DFT results

formula & space group & system & method & result \\
\hline
trigonal Cs1 Mo1 Nb1 O6 & P3 & - & r2SCAN & nearest-neighbour Mo–O distance 1.81 Å; nearest-neighbour Nb–O distance 1.87 Å; nearest-neighbour Cs–O distance 3.06 Å \\
rhombohedral cobalt metastannate (CoSnO$_3$) & R3c & - & r²SCAN+U & E_above_hull 11 meV/atom; theoretical density 6.64 g cm⁻³; formation enthalpy with spin-orbit coupling -1.658 eV/atom \\
Ba2SrSi6 & P6/mmm & - & r2SCAN & color coordinate L* 70; CIELAB red-green coordinate a* 20; b* 15; C* (CIELAB color) 25 \\
orthorhombic Au1 Cr1 Mo1 O6 Ti1 & Pmmm & - & r²SCAN+U & enthalpy of formation -2.04 eV/atom \\
cubic Co1 V3 & Pm$\bar{3}$n & germanium atom occupying a cobalt lattice site, on 1 of 8 sublattice sites & HSE06 & mean density of states in a window of roughly ±0.4 eV centred on E$_F$ 0.616 states/eV per atom \\
tetragonal Ga2 Sn2 Sr1 & I4/mmm & - & r2SCAN & mean net atomic charge of Sr from Bader analysis 1.42 e; mean net atomic charge of Ga from Bader analysis -0.26 e; mean net atomic charge of Sn from Bader analysis -0.45 e \\
orthorhombic Cd1 Se1 Te4 Zn4 & Imm2 & Se 3d photoelectron line, reference: 2H-NbSe2, in space group 194 & r2SCAN & core-level binding energy referenced to the VBM 53.70 eV; BE shift 0.60 eV; initial-state contribution to the core-level shift -0.02 eV; core-level shift due to final-state effects 0.62 eV \\
tetragonal Bi1 Ni2 Y5 & I4/mcm & - & r2SCAN & G-modulus 22 GPa; tensile modulus 59 GPa \\
YPt3Sn & I4mm & - & r2SCAN & nearest-neighbour Pt–Sn distance 2.55 Å; nearest-neighbour Y–Pt distance 2.93 Å \\
orthorhombic C1 Hf3 Sn1 & Cmcm & - & PBEsol & enthalpy of formation -0.70 eV/atom \\
tetragonal As1 Cu1 Mg1 & P4/nmm & germanium atom occupying an arsenic lattice site & r²SCAN with HSE06 band edges & transition level ε(-1/0) measured from the VBM 0.01 eV; transition level ε(-1/0) measured down from the CBM 0.22 eV \\
L10 VPt & - & +4.5% (100) biaxial strain, out-of-plane dimension fixed & LDA & lowest optical-branch frequency at the BZ center (negative for an imaginary mode) 127.8 1/cm \\
cubic Co1 Mn1 Rh1 Sb1 & F$\bar{4}$3m & - & r2SCAN & C11 235 GPa; C12 142 GPa; C44 93.5 GPa \\
ZnN4H8Cl2 & C2/m & - & r²SCAN+rVV10 & B$_0$ 33 GPa \\
tetragonal C1 Cl15 Pa6 & I4mm & - & r²SCAN+rVV10 & enthalpy of formation -1.98 eV/atom \\
triclinic Li$_2$C$_2$N$_8$·2H$_2$O & P$\bar{1}$ & - & r²SCAN+rVV10 and r²SCAN & Fröhlich α (electrons) 5.38; Fröhlich coupling constant α for holes 9.76; average ħω_LO 66 meV \\
CsLi2SbI6 & R-3 & - & r²SCAN+rVV10 & effective mass of electrons in the (001) plane 2.6 mₑ; electron effective mass along c 2.6 mₑ \\
Ca2Mg5Au3 & Cmc21 & - & r2SCAN & G-modulus 19.7 GPa; tensile modulus 52.7 GPa; negative ratio of transverse to axial strain 0.34; theoretical density 5.85 g cm⁻³; bulk modulus of elasticity 53.0 GPa; universal anisotropy index (5G_V/G$_R$ + K$_V$/K$_R$ − 6) 0.98 \\
orthorhombic Ca5 La1 Tl6 & Cmmm & - & r2SCAN & DOS(E$_F$) (with SOC) 0.50 per eV per atom \\
orthorhombic Al1 Ni5 P2 & Immm & - & r2SCAN & imaginary dielectric function ε$_2$ (interband only) at 0.5 eV 73; imaginary dielectric function ε$_2$ (interband only) at 0.75 eV 45; imaginary dielectric function ε$_2$ (interband only) at 1 eV 37; imaginary dielectric function ε$_2$ (interband only) at 1.25 eV 27; imaginary dielectric function ε$_2$ (interband only) at 1.5 eV 20; imaginary dielectric function ε$_2$ (interband only) at 2 eV 11 \\
tetragonal Ga2 Pd1 Y3 & P4/mmm & - & PET-OMat-S (machine-learned potential) & elastic stiffness coefficient c$_{44}$ 41.47 GPa; Voigt-Reuss-Hill Poisson ratio ν$_{VRH}$ 0.328; longitudinal acoustic velocity (polycrystalline average) 4.089 km/s; polycrystalline shear wave velocity 2.067 km/s; Debye temperature from elastic constants 244.1 K \\
MgNi11 & C2/m & - & r2SCAN & magnetic moment per atom 0.58 μB per atom \\
orthorhombic Ir6 Ni5 W1 & Immm & - & HSE06 & theoretical energy band gap 0.00 eV \\
tetragonal As2 Cr1 Ni1 Sr1 & I$\bar{4}$m2 & - & r2SCAN & plasma frequency 2.74 eV; square root of the mean-square Fermi velocity 4.89 ×10⁵ m/s; ρ·λ 33.6 ×10⁻¹⁶ Ω m²; smallest principal plasma frequency 2.60 eV; max. plasma freq. 3.00 eV; electrical resistivity times electron mean free path (ρ·λ) for transport along the best axis 29.2 ×10⁻¹⁶ Ω m² \\